Sc-Ti-Sn compound ScTi5Sn3 (P6_3/mcm); r2SCAN; largest spin moment within a sphere: 0.84 μB
Mg6VH16 (magnesium vanadium hydride) (Fm-3m); r2SCAN; largest spin moment within a sphere: 1.21 μB